Simulation summary

r2SCAN meta-GGA run on Si7C (P-4m2) finished: unit cell volume (8 atoms) = 138.9 Å³
DFT (PBEsol) run on Ta3Co8Al (C2/m) finished: cell volume V = 286.3 Å³, number of atoms in the cell = 24